Ag2MgSnSTe3 in Cc / HSE06 hybrid DFT / theoretical Eg 0.86 eV
In₂Te in #164 / r²SCAN+rVV10 / shear elastic modulus 18 GPa / modulus of elasticity in tension 45 GPa
CaCuGaAl2 in I4mm / PET-OMat-S (machine-learned potential) / elastic stiffness coefficient c44 49.77 GPa / Poisson's ratio (Voigt–Reuss–Hill average) 0.255 / longitudinal sound velocity vl (polycrystalline) 5.510 km/s / isotropic aggregate VS 3.159 km/s / θD^el 393.0 K
Pb₂USe₄ in #55 / r²SCAN+rVV10 / electric field gradient Vzz at Pb -6.02 ×10²¹ V/m² / EFG asymmetry parameter η at the Pb site 0.72
SrFe12O19 in P63/mmc / rVV10 / E_form -1.56 eV per atom
NiPO4 in P21/c / r²SCAN+U / volume per atom 15.3 Å3/atom
GaGeAsSe in P3m1 / r²SCAN+rVV10 shifted to the HSE06 gap / theoretical blueshift of the absorption onset from the bandgap 0.29 eV / direct absorption onset at α = 10 μm⁻¹ 2.44 eV / direct contribution to the absorption coefficient at 589 nm 2.1 per μm / photovoltaic efficiency limit of a 0.5 μm film from direct optical transitions 24.4 %
Zr3CrSe6 in R-3 / PET-OMat-S (machine-learned potential) / E_form -1.19 eV per atom
MgCu₆Ga₆ in #71 / r2SCAN meta-GGA / Cu 3d partial density of states at the Fermi level per eV per Cu atom 0.10 / Ga 4s partial density of states at the Fermi level per eV per Ga atom 0.089 / Ga 4p partial density of states at the Fermi level per eV per Ga atom 0.34
NaAgBr₄ in #14 / r²SCAN+rVV10 / energy above hull (E_hull) 42 meV per atom / cohesive energy of the solid 2.42 eV per atom / calculated density 4.44 g/cm³
Na2Cu(SO4)2·6H2O in P21/c / r2SCAN meta-GGA / electron DOS effective mass 21 m_0 / effective density of states for electrons at room temperature 2.4e+21 cm^-3 / CB1–CB2 separation within the CBM spin channel 0.00 eV / spin splitting between the conduction band edges 3.00 eV / hole density-of-states effective mass 14 m_0 / 300 K effective density of valence-band states NV 1.3e+21 cm^-3
CaYMgZn in #216 / r2SCAN meta-GGA / Y 4d PDOS per atom integrated over occupied states 2.7 / Y 4d-band center vs. EF (occupied states) -1.22 eV / Zn 3d PDOS per atom integrated over occupied states 10 / Zn 3d-band center vs. EF (occupied states) -6.92 eV
CsCl-type RhGa / r2SCAN meta-GGA / theoretical Eg 0.00 eV
TaMnP in Pnma / r2SCAN meta-GGA / √⟨u_a²⟩ of Ta at 298 K 0.056 Å / r.m.s. amplitude of vibration of tantalum parallel to the b axis at 298 K 0.061 Å / Ta c-axis RMS displacement at 298 K 0.056 Å / √⟨u_a²⟩ of Mn at 298 K 0.058 Å / r.m.s. amplitude of vibration of manganese parallel to the b axis at 298 K 0.065 Å / Mn c-axis RMS displacement at 298 K 0.057 Å
a-Zr–La–O (25.5 at.% Zr, 9.4 at.% La and 65.1 at.% O) / r²SCAN with HSE06's shift (remark: a learned potential made the glass) / theoretical band gap energy by the Tauc method 5.119 eV / refractive index (633 nm) 2.143
In₂MoO₄(TeO₃)₂ in #14, tellurium on the indium site, 4e site at (0.18, 0.74, 0.13), most favorable growth conditions for the defect / r²SCAN+rVV10 with HSE06 band edges (remark: further charges may be stable) / ΔHf (EF = E_VBM + Eg/2) 0.59 eV